BaNb<sub>2</sub>O<sub>11</sub>As<sub>2</sub> in R-3c, #167 / HSE06 / volume of the conventional unit cell (hexagonal axes): 1438 Å³ / number of formula units Z: 6
Al<sub>3</sub>P<sub>2</sub>As in Imm2, #44 / PBE / volume of the conventional unit cell: 260.5 Å³ / number of atoms in the cell: 12